1. RhSF (P3m1), at 300 K: r2SCAN+rVV10 50% thermal conductivity accumulation frequency 94 1/cm, 90% thermal conductivity accumulation frequency 164 1/cm
2. K3Ag3As2 (R-3m), at 300 K: r2SCAN+rVV10 50% thermal conductivity accumulation frequency 34 1/cm, 90% thermal conductivity accumulation frequency 118 1/cm
3. ScNbNi2Sn2 (R3m), at 300 K: r2SCAN meta-GGA 50% thermal conductivity accumulation frequency 70 1/cm, 90% thermal conductivity accumulation frequency 134 1/cm
4. CuHg2GaS4 (I-4), at 300 K: r2SCAN meta-GGA 50% thermal conductivity accumulation frequency 21 1/cm, 90% thermal conductivity accumulation frequency 95 1/cm
5. CaTiN2 (Pmmn), at 600 K: r2SCAN meta-GGA 50% thermal conductivity accumulation frequency 139 1/cm, 90% thermal conductivity accumulation frequency 582 1/cm
6. GaS (R3m), at 600 K: r2SCAN+rVV10 50% thermal conductivity accumulation frequency 72 1/cm, 90% thermal conductivity accumulation frequency 133 1/cm
7. Ba6AsP3 (R3), at 300 K: r2SCAN+rVV10 50% thermal conductivity accumulation frequency 25 1/cm, 90% thermal conductivity accumulation frequency 88 1/cm
8. Sc2Se3 (Immm), at 600 K: r2SCAN meta-GGA 50% thermal conductivity accumulation frequency 52 1/cm, 90% thermal conductivity accumulation frequency 151 1/cm
9. CrWO3 (P21/c), at 600 K: r2SCAN+U 50% thermal conductivity accumulation frequency 66 1/cm, 90% thermal conductivity accumulation frequency 133 1/cm
10. Mg2Ni3O8 (C2/m), at 300 K: r2SCAN+U 50% thermal conductivity accumulation frequency 99 1/cm, 90% thermal conductivity accumulation frequency 233 1/cm
11. Cs4KLiGa2F12 (R-3m), at 300 K: r2SCAN meta-GGA 50% thermal conductivity accumulation frequency 33 1/cm, 90% thermal conductivity accumulation frequency 89 1/cm
12. GeS (P21/m), at 300 K: r2SCAN+rVV10 50% thermal conductivity accumulation frequency 52 1/cm, 90% thermal conductivity accumulation frequency 135 1/cm
13. SrCaYRuO6 (Pc), at 300 K: r2SCAN meta-GGA 50% thermal conductivity accumulation frequency 59 1/cm, 90% thermal conductivity accumulation frequency 169 1/cm
14. SiC (P63mc), at 600 K: r2SCAN meta-GGA 50% thermal conductivity accumulation frequency 220 1/cm, 90% thermal conductivity accumulation frequency 388 1/cm
15. VO2F (Cc), at 600 K: r2SCAN meta-GGA 50% thermal conductivity accumulation frequency 117 1/cm, 90% thermal conductivity accumulation frequency 757 1/cm
16. Zn2SiO4-III (Pnma), at 600 K: r2SCAN meta-GGA 50% thermal conductivity accumulation frequency 51 1/cm, 90% thermal conductivity accumulation frequency 115 1/cm
17. LiCaGaN2 (P21/c), at 600 K: r2SCAN meta-GGA 50% thermal conductivity accumulation frequency 81 1/cm, 90% thermal conductivity accumulation frequency 196 1/cm
18. GeAs2O7 (P-1), at 600 K: r2SCAN meta-GGA 50% thermal conductivity accumulation frequency 64 1/cm, 90% thermal conductivity accumulation frequency 218 1/cm
19. WO2F2 (Cmcm), at 600 K: r2SCAN+rVV10 50% thermal conductivity accumulation frequency 110 1/cm, 90% thermal conductivity accumulation frequency 816 1/cm
20. Ba2Zn2As2O (C2/m), at 300 K: r2SCAN meta-GGA 50% thermal conductivity accumulation frequency 46 1/cm, 90% thermal conductivity accumulation frequency 104 1/cm
21. BaO (P63/mmc), at 300 K: r2SCAN meta-GGA 50% thermal conductivity accumulation frequency 71 1/cm, 90% thermal conductivity accumulation frequency 311 1/cm
22. Sr6N2Te3 (R-3c), at 600 K: r2SCAN+rVV10 50% thermal conductivity accumulation frequency 38 1/cm, 90% thermal conductivity accumulation frequency 138 1/cm
23. Zr3O3N2 (Cm), at 600 K: r2SCAN meta-GGA 50% thermal conductivity accumulation frequency 70 1/cm, 90% thermal conductivity accumulation frequency 224 1/cm
24. Gd2Si2O7 (P-1), at 600 K: r2SCAN meta-GGA 50% thermal conductivity accumulation frequency 67 1/cm, 90% thermal conductivity accumulation frequency 361 1/cm